crystal & space group & theory & rigidity modulus [GPa] & modulus of elasticity in tension [GPa] & Poisson's ratio & ρ [g cm⁻³] & hydrostatic bulk modulus [GPa] & universal anisotropy index (5G_V/GR + KV/KR − 6) \\
\hline
BaLa2Cr2TiO9 & Cmmm & r2SCAN+U & 116 & 290 & 0.25 & 6.54 & 191 & 0.02 \\